DFT results

ordered Ga$_{0.2}$Al$_{0.8}$As (R3m, no. 160) was studied in r²SCAN, where its K$_{0}$ equals 75 GPa. Fe$_{6}$CoPt intermetallic (P4/mmm, no. 123) was studied in r²SCAN, where its K$_{0}$ equals 199 GPa. Within r2SCAN+rVV10, Si$_{0.52}$B$_{0.37}$Mg$_{0.11}$O$_{1.304}$N$_{0.267}$ glass (remark: a learned potential made the glass) is found to have a volumetric mass density of 2.329 g/cm³, an elastic modulus (E) of 68.451 GPa, a mean cationic coordination number ⟨CN⟩ of 3.677, a bond length averaged over all bonds of 1.624 Å and a formation energy relative to the pure elements of -2.437 eV/atom. Within r²SCAN, Sc$_{2}$Ni$_{6}$Ga intermetallic (C2/m, no. 12) is found to have a magnitude of e²qQ/h at the Ga site of 31.5 MHz and a highest ν$_{NQR}$(Ga) of 15.8 MHz. Rb3Y(AsO4)2 (P-3m1) was studied in HSE06, where its calculated bandgap equals 5.76 eV. Mg$_{2}$PdPt$_{5}$ intermetallic (Pbam, no. 55) was studied in r²SCAN (remark: metallic, and in good metals electrons carry most of the heat), where its B/G ratio equals 2.61, its speed of longitudinal sound waves equals 4.34 km/s, its shear wave velocity equals 2.19 km/s, its average speed of sound equals 2.45 km/s, its Θ$_{D}$ equals 295 K and its amorphous limit of the lattice thermal conductivity equals 0.79 W/m-K. Rb$_{3}$Au$_{3}$Zn$_{4}$ intermetallic (P-3m1, no. 164) was studied in LDA, where its magnetization M equals 0.00 μB per atom. KZnP (P63/mmc) (at 300 K) was studied in r²SCAN, where its lattice thermal conductivity along the a axis equals 8.3 W/m-K, its lattice thermal conductivity along the b axis equals 8.3 W/m-K and its κ$_{L}$ along c equals 2.6 W/m-K. Within r²SCAN, Mg$_{2}$PtGa intermetallic (P6$_{3}$/mmc, no. 194) is found to have a real part of the relative permittivity at 633 nm of 3.7 and an imaginary part of the dielectric function at 633 nm of 14. Within LDA, wurtzite manganese monotelluride (P6$_{3}$mc, no. 186) (remark: not the ground state) is found to have a DOS within ~0.2 eV of E$_{F}$ of 0.524 states/eV per atom, an average Fermi velocity of 1.382 10⁵ m/s, a spin polarization ratio near the Fermi energy of -71.57 % and a maximum atom-resolved spin moment of 4.768 Bohr magnetons. Experiment gives MnTe (NiAs type, P63/mmc) an ordered moment of 5 μB (for Mn). LiSr$_{2}$Be(B$_{2}$O$_{5}$)(BO$_{3}$) (P2$_{1}$/c, no. 14) (absolute temperature 300 K) was studied in r²SCAN, where its lattice thermal conductivity equals 1.1 W/m-K, its isotopically pure lattice thermal conductivity equals 1.1 W/m-K, its lattice thermal conductivity at a grain size of 100 nm equals 1.0 W/m-K, its thermal diffusivity of the lattice equals 0.50 mm²/s and its ρc_v equals 2.24 MJ/(m³ K). Within r²SCAN, InAs$_{3}$O$_{9}$ (Cc, no. 9) is found to have a DOS effective mass m$_{d}$* of the conduction band of 0.48 mₑ, a conduction band effective density of states N$_{c}$ at 300 K of 8.3e+18 cm⁻³, a gap to the next-higher conduction band of 1.73 eV, a m$_{h}$* of 4.2 mₑ, a hole DOS effective mass of 4.0 mₑ and a valence band effective density of states N$_{v}$ at 300 K of 2e+20 cm⁻³. Within BEEF-vdW, SrZnC$_{2}$O$_{6}$ (R-3, no. 148) is found to have a directionally averaged hole effective mass (harmonic mean) of 2.948 mₑ, a G$_{Hill}$ of 28.75 GPa, a VRH Young's modulus of 77.03 GPa, a second-order elastic constant C$_{11}$ of 150.9 GPa and a second-order elastic constant C$_{12}$ of 77.07 GPa. the thallium protactinium vanadium sulfide Tl$_{3}$PaV$_{2}$S$_{6}$ (C2/m, no. 12) was studied in r2SCAN shifted to the HSE06 gap, where its zero-frequency electronic refractive index equals 3.03, its high-frequency dielectric constant equals 9.16, its index of refraction at 589 nm equals 3.34, its birefringence in the long-wavelength limit equals 0.037, its birefringence (λ = 589 nm) equals 0.440 and its photon energy at which the direct absorption coefficient reaches 1 μm⁻¹ equals 1.29 eV. Zr9VO20 (P1) was studied in r2SCAN+U, where its m$_{e}$* equals 22.00 mₑ. Conduction electrons in calcium magnesium iron hydride Ca$_{4}$Mg$_{4}$Fe$_{3}$H$_{22}$ (P-43m, no. 215) was studied in r2SCAN + spin-orbit coupling, where its Seebeck coefficient at 900 K and a carrier concentration of 1e+18 cm⁻³ equals -675 uV/K, its Seebeck coefficient at 900 K and a carrier concentration of 1e+19 cm⁻³ equals -478 uV/K, its Seebeck coefficient at 900 K and a carrier concentration of 1e+20 cm⁻³ equals -289 uV/K and its Seebeck coefficient at 900 K and a carrier concentration of 1e+21 cm⁻³ equals -145 uV/K. ordered Sr$_{0.5}$Ca$_{0.5}$Zn (Amm2, no. 38) was studied in r²SCAN, where its Fermi-level DOS projected onto Sr 4d orbitals (per eV per Sr atom) equals 1.02, its Fermi-level DOS projected onto Ca 3d orbitals (per eV per Ca atom) equals 0.68 and its Fermi-level DOS projected onto Zn 3d orbitals (per eV per Zn atom) equals 0.006. Ir2S3 (R-3c) was studied in HSE06, where its calculated E$_{g}$ (direct) equals 2.18 eV, its calculated band gap in the presence of spin-orbit coupling equals 1.91 eV and its calculated lowest direct bandgap including spin-orbit interaction equals 2.11 eV. FePt3Cu2 (Cmmm) was studied in r²SCAN, where its mean Bader charge on iron atoms equals 0.95 e, its mean Bader charge on platinum atoms equals -0.56 e and its mean Bader charge on copper atoms equals 0.36 e. C$_{14}$H$_{10}$O$_{5}$ (C2/c, no. 15) was studied in r2SCAN+rVV10, where its energy above the hull (EAH) equals 220 meV per atom, its atomization energy per atom equals 5.35 eV/atom and its ρ$_{calc}$ equals 1.54 g/cm³. Within r2SCAN+rVV10, the barium protactinium scandium arsenide Ba$_{2}$PaScAs$_{4}$ (P2/m, no. 10) is found to have a formation enthalpy of -1.40 eV/atom. Within HSE12s, the (110) facet of AgCuSn intermetallic (F-43m, no. 216) (film 10.7 angstroms in thickness) (remark: doubtful) is found to have a DOS within ~0.2 eV of E$_{F}$ of 0.387 states/eV per atom. a film of Nb$_{3}$Hf on a-HfO$_{2}$ was studied in r2SCAN with HSE06 band edges (remark: a learned potential made the glass; doubtful), where its Schottky barrier height for holes equals 4.17 eV. Within r²SCAN, La$_{5}$AgIn$_{4}$ intermetallic (P4/mmm, no. 123) is found to have a DOS within ~0.2 eV of E$_{F}$ of 0.774 states/eV per atom. Cu$_{2}$HfTe$_{2}$Se (C2/m, no. 12) was studied in r²SCAN, where its C$_{11}$ equals 90.8 GPa, its C$_{12}$ equals 27.0 GPa, its C$_{13}$ equals 23.2 GPa, its C$_{22}$ equals 98.5 GPa, its C$_{23}$ equals 27.1 GPa and its C$_{33}$ equals 64.1 GPa. Within r2SCAN with HSE06 band edges, the PtGe/Si (110) metal-semiconductor junction is found to have a Schottky barrier height for electrons of 0.72 eV and a Schottky barrier height for holes of 0.40 eV. Within r²SCAN, La3Cu2Al2 (Immm) is found to have a small-sphere absorption in water over the 400–700 nm range of 22 μm²/μm³ and a small-sphere absorption in water over the 700–1350 nm range of 5.0 μm²/μm³. TiCo$_{2}$Al$_{2}$ intermetallic (I4/mmm, no. 139) (pressure: 4 GPa) was studied in EAM (force field), where its volume per atom equals 14.0 Å³ per atom. Within PBEsol, LuInGa (P-6m2) is found to have a wavenumber of the lowest-lying optical phonon at the Brillouin zone centre (negative if imaginary) of 10.74 1/cm. chalcopyrite CGSe (I-42d, no. 122) (+0.5% (100) biaxial strain) was studied in PBEsol, where its wavenumber of the lowest-lying optical phonon at the Brillouin zone centre (negative if imaginary) equals 63.72 1/cm. Electrons in Na3Ca2TaO6 (Fddd) was studied in r2SCAN + spin-orbit coupling, where its peak thermoelectric power factor per relaxation time at 300 K for a thermopower magnitude of 100 μV/K or more equals 8.3 ×10¹⁰ W/(m K² s). In$_{\mathrm{Sn}}$ in SnSi$_{2}$As$_{4}$ (P-42m, no. 111) (1/4 substitution) was studied in r²SCAN, where its substitution energy equals -0.02 eV.